Formula	Symmetry	Method	Calculated E_gap [eV]
In6Ga2Te5SeS2	Cm	HSE06+D3(BJ)	0.57